{"compound": "AgNiF3", "space_group": "C2/m", "method": "r2SCAN+U", "magnetic moment [μB/formula unit]": 0.00}
{"compound": "Sr2ScUS6", "space_group": "#14", "method": "DFT-r2SCAN", "magnetic moment [μB/formula unit]": 0.00}
{"compound": "CuAlTe2", "space_group": "#122", "method": "DFT-HSE06", "net magnetic moment [μB/formula unit]": 0.00}
{"compound": "VPt4S6Se4", "space_group": "#156", "method": "DFT (LDA)", "remark": "another spin order may be lower", "magnetic moment [μB/formula unit]": 1.18}
{"compound": "NiAgB2Br8", "space_group": "#164", "method": "DFT-r2SCAN", "remark": "another spin order may be lower", "net magnetic moment [μB per formula unit]": 1.00}
{"compound": "CsPbF3", "space_group": "#99", "method": "r2SCAN+rVV10", "magnetic moment per formula unit [μB]": 0.00}
{"compound": "Sr7LaTa6V2O24", "space_group": "#146", "method": "DFT-r2SCAN", "net moment per formula unit [μB]": 0.00}
{"compound": "ScZr2W6", "space_group": "#164", "method": "DFT-r2SCAN", "magnetic moment [μB/formula unit]": 0.00}
{"compound": "YVO4", "space_group": "#125", "method": "DFT-r2SCAN", "magnetic moment [μB/formula unit]": 0.00}
{"compound": "K2LiCr3F12", "space_group": "R-3m", "method": "PBE+U", "remark": "another spin order may be lower", "net moment [μB/formula unit]": 9.0}
{"compound": "Sc6IrTe2", "space_group": "#189", "method": "DFT-r2SCAN", "total magnetic moment [μB/formula unit]": 0.82}
{"compound": "La2Co3O7", "space_group": "#4", "method": "DFT-r2SCAN", "remark": "the magnetic order is undecided", "total spin moment [μB/formula unit]": 0.00}
{"compound": "SrCo3Ga2", "space_group": "P6/mmm", "method": "DFT-r2SCAN", "total moment μ_tot [μB per formula unit]": 3.50}
{"compound": "FrYbTe2", "space_group": "#166", "method": "r2SCAN+rVV10", "net moment [μB/formula unit]": 0.00}
{"compound": "B20 RhSi", "space_group": "P213", "method": "DFT-r2SCAN", "net magnetic moment [μB per formula unit]": 0.00}
{"compound": "K2AuMnCl6", "space_group": "#164", "method": "DFT-PBE", "remark": "another spin order may be lower", "total moment μ_tot [μB per formula unit]": 4.00}
{"compound": "La6YPd3", "space_group": "#186", "method": "DFT-PBE", "net magnetic moment [μB per formula unit]": 0.00}
{"compound": "TaVZr2C2N2", "space_group": "Pm", "method": "DFT-r2SCAN", "remark": "another spin order may be lower", "magnetic moment [μB per formula unit]": 1.99}
{"compound": "L10 MnIr", "method": "DFT (LDA)", "net moment [μB/formula unit]": 0.00}
{"compound": "Sr2Ga3Al", "space_group": "P-6m2", "method": "DFT-r2SCAN", "total moment μ_tot [μB per formula unit]": 0.00}
{"compound": "Pb2Te3", "space_group": "#15", "method": "r2SCAN+rVV10", "net moment per formula unit [μB]": 0.00}
{"compound": "Mn2CuTa2O8", "space_group": "#2", "method": "DFT-r2SCAN", "magnetic moment [μB/formula unit]": 0.00}
{"compound": "KZrO2", "space_group": "R-3m", "method": "DFT-r2SCAN", "total spin moment [μB/formula unit]": 0.00}
{"compound": "LiZr2RhIrCuSn2", "space_group": "P-4m2", "method": "r2SCAN+rVV10", "magnetic moment [μB/formula unit]": 0.00}